First-principles data

1. Sc$_{4}$BiSb$_{3}$ [I4/mmm, #139]: r²SCAN+rVV10 reflectance (450 nm) 45 %, reflectance (550 nm) 44 %, reflectance (633 nm) 45 %, reflectance (650 nm) 45 %
2. DyOF [R-3m], Hf on Dy's site, in the growth that favours it most: r²SCAN with HSE06 band edges formation energy with Fermi level in mid gap -0.92 eV
3. W<sub>2</sub>CuYO<sub>8</sub> [P-1, triclinic]: r²SCAN mean longitudinal polar phonon 52 meV
4. K$_{3}$Pu$_{3}$SnSe$_{8}$ [R$\bar{3}$m, #166]: r²SCAN+rVV10 net magnetic moment 1.0 μB per atom
5. VCoRuPt [Pmmm, #47]: r²SCAN sizes of spin moments (with spin-orbit coupling, V) 1.17 μB, sizes of spin moments (with spin-orbit coupling, Co) 1.86 μB, sizes of spin moments (with spin-orbit coupling, Ru) 0.92 μB, net spin moment (with spin-orbit coupling) 1.50 μB per formula unit
6. NiAu6Zn5 [Immm]: r²SCAN states at the Fermi level 0.34 per eV per atom
7. NiGaCr4S8 [F-43m]: r²SCAN and PBEsol+U largest longitudinal e 0.04 C/m², largest longitudinal d 0.4 pC/N, largest shear d 0.6 pC/N, size of hydrostatic d 0.0 pC/N, largest longitudinal g 3.2 mV m/N, largest thickness coupling k2 0.0 %
8. Ce3NbO4S3 [Pbam]: r²SCAN cohesive energy 6.47 eV/atom, density 5.66 g/cm³
9. BaMg$_{2}$Sb$_{2}$ [P$\bar{3}$m1, #164], O on the Sb site (O$_{\mathrm{Sb}}$): r²SCAN+rVV10 with HSE06 band edges zero phonon line (hole capture at charge 0) 0.85 eV, relaxation energy (hole capture at charge 0) 0.29 eV, mean phonon energy (hole capture at charge 0) 34 meV, lower bound on the Huang Rhys factor (hole capture at charge 0) 8.4, classical barrier to nonradiative capture (hole capture at charge 0) 0.28 eV, emission peak if radiative (hole capture at charge 0) 0.57 eV
10. Ni$_{2}$Ga$_{3}$ on a β-Ga$_{2}$O$_{3}$(100) substrate: r²SCAN with HSE06 band edges (remark: this method failed its lab check) electron barrier 0.28 eV, hole barrier 3.91 eV
11. Ti$_{9}$O$_{17}$ [P$\bar{1}$, #2]: r²SCAN calculated band gap 0.0 eV
12. Rh(111)/Mg-ended KMgF$_{3}$(001) interface: r²SCAN+rVV10 (remark: this method failed a lab check: a work of adhesion's change between two substrates) work of separation 0.63 J/m², work of adhesion (at most twice the metal's surface energy) 0.63 J/m², contact angle 140 degrees
13. Sr2Hf7O16 [R-3]: DD-r²SCANH with spin-orbit coupling excess of the least direct gap over the band gap by DD-r2SCANH 0.23 eV
14. GaAl$_{5}$Sb$_{6}$ [P3m1, #156]: GGA-PBEsol lowest optical phonon at the zone centre (negative if imaginary) 30.64 cm⁻¹, mean lattice thermal conductivity at 300 K 31.61 W/(m K), lattice thermal conductivity across the c axis at 300 K 34.91 W/(m K), mean lattice thermal conductivity at 300 K with a single isotope of each element 32.11 W/(m K)
15. BaSrCuO$_{3}$ [Pmmm, #47], (1+1) SL: GGA-PBEsol volume 15 Å³ per atom
16. AgAlTeS [I2$_{1}$2$_{1}$2$_{1}$, #24], positive charge carriers (holes): HSE06+SOC highest power factor over relaxation time (300 K) 19 ×10¹⁰ W/(m K² s), highest power factor over relaxation time (600 K) 40 ×10¹⁰ W/(m K² s), highest power factor over relaxation time (900 K) 51 ×10¹⁰ W/(m K² s)